compound	case	theory	remark	E<sub>surf</sub> [J m-2]
Th3P4-type titanium(IV) nitride	(100)-oriented surface	r²SCAN	may be polar	1.50